Simulation summary

When MnGe$_7$O$_{16}$ (Cmmm) is calculated with HSE06, the largest atomic moment is 2.59 μB, the magnetisation is 0.00 T and the lead of parallel spins over the best other order is -2 meV per magnetic atom.